DFT results

HISS gives a (100) slab of Cs3AgF4 (#71) (film thickness 8.1 Å) a calculated lowest direct bandgap of 4.200 eV. r²SCAN predicts that Pt2B (#62) has a calculated band gap of 0.00 eV. r²SCAN predicts that Ca4RhAu3 (#166) has a cell volume per atom of 22.5 Å³ per atom. HSE predicts that Sn3Se3S (Cmcm) has a calculated band gap of 0.00 eV. r2SCAN+rVV10 predicts that a (110) slab of Pd4HgSb12 (#204) has an E_surf of 0.75 J m⁻². r²SCAN predicts that LaAu (Pnma) has an average net Bader charge per La atom of 1.47 e and an average net Bader charge per Au atom of -1.47 e. r²SCAN predicts that Ni3P (#82) has a ρλ product along the least favorable axis of 26.9 ×10⁻¹⁶ Ω m². r2SCAN+U gives BaNiNpO6 (C2) (remark: without LO-TO splitting) a highest Γ-point phonon frequency of 701 cm^-1. r²SCAN gives SrPt3Au2 (P6/mmm) a cell volume per atom of 19.6 Å³ per atom. r2SCAN+rVV10 predicts that Cs4Ac3BiS8 (#166) has a shortest Bi–S bond length of 2.90 Å, a shortest Ac–S bond length of 2.98 Å and a shortest Cs–S bond length of 3.51 Å. r²SCAN predicts that Y6PSe2S3 (C2/m) (remark: metallic, and in good metals electrons carry most of the heat) has a Pugh ratio (K/G) of 1.79, a longitudinal acoustic velocity of 5.55 km s⁻¹, a transverse sound velocity of 3.14 km s⁻¹, an average sound velocity of 3.49 km s⁻¹, a characteristic Debye temperature Θ of 369 K and a κ_min of 0.83 W/(m K). r²SCAN gives Na2ZnSiO4 (#7) a rate of change of the band gap with pressure of 46.5 meV/GPa, a calculated dE_g/d ln V of -3.88 eV, a calculated hydrostatic deformation potential of the lowest direct gap (dE/d ln V) of -4.85 eV and a modulus of hydrostatic compression of 83.3 GPa. HSE gives FePO4 (#5) a net spin moment of 0.00 μB per atom. r²SCAN predicts that RhCu5 (#12) has a stiffness coefficient c44 of 81.4 GPa, a stiffness coefficient c55 of 49.8 GPa, a stiffness coefficient c66 of 92.1 GPa, a stiffness coefficient c15 of 35.9 GPa, a stiffness coefficient c25 of -8.6 GPa and a stiffness coefficient c35 of -30.8 GPa. r²SCAN gives the 193Ir Mössbauer spectrum of Y2IrIn (P4/mmm) an Ir Mössbauer shift δ (w.r.t. Ir metal) of 1.65 mm/s. r²SCAN predicts that Li6MnSe4 (P63mc) has an energy above the ground-state hull of 59 meV/atom, an atomisation energy per atom of 3.35 eV per atom and a ρ_calc of 3.25 g/cc. r²SCAN gives an Y contact to AlGaAs2(110) an interface energy per unit area of -2.63 J m⁻². r2SCAN+SOC gives Sr2PdGe (Amm2) a density of electronic states g(E) within roughly 0.2 eV on either side of the Fermi level of 0.511 states/eV per atom and a Fermi-surface average of vF of 3.767 10⁵ m/s. dielectric-dependent PBE0 gives amorphous Nb0.6Si0.4O2.3 on top of GaN (remark: a learned potential made the glass) a calculated electronic band gap of the insulating layer of 6.138 eV. r²SCAN predicts that Y3In2Al (P4/mmm) has an ε2 at 0.5 eV excluding the intraband (Drude) term of 16, an ε2 at 0.75 eV excluding the intraband (Drude) term of 18, an ε2 at 1 eV excluding the intraband (Drude) term of 34, an ε2 at 1.25 eV excluding the intraband (Drude) term of 38, an ε2 at 1.5 eV excluding the intraband (Drude) term of 37 and an ε2 at 2 eV excluding the intraband (Drude) term of 26. r²SCAN predicts that Sc4GeS2 (#63) has a PDOS(EF) of scandium 3d orbitals per eV per atom of Sc of 0.97, a PDOS(EF) of germanium 4s orbitals per eV per atom of Ge of 0.005, a PDOS(EF) of germanium 4p orbitals per eV per atom of Ge of 0.098 and a PDOS(EF) of sulfur 3p orbitals per eV per atom of S of 0.055. r2SCAN+rVV10 predicts that Sr2GeSe3 (#15) has an energy above the ground-state hull of 90 meV/atom, an atomisation energy per atom of 4.27 eV per atom and a ρ_calc of 4.73 g/cc. r²SCAN gives Sr2Pd3Sb2 (C2/m) an ε2 at 0.5 eV excluding the intraband (Drude) term of 19, an ε2 at 0.75 eV excluding the intraband (Drude) term of 18, an ε2 at 1 eV excluding the intraband (Drude) term of 18, an ε2 at 1.25 eV excluding the intraband (Drude) term of 15, an ε2 at 1.5 eV excluding the intraband (Drude) term of 16 and an ε2 at 2 eV excluding the intraband (Drude) term of 12. r²SCAN predicts that shirokshinite (KNaMg2Si4O10F2) (T = 300 K) has a cutoff frequency for 50% of the phonon heat transport of 148 cm^-1 and a cutoff frequency for 90% of the phonon heat transport of 316 cm^-1.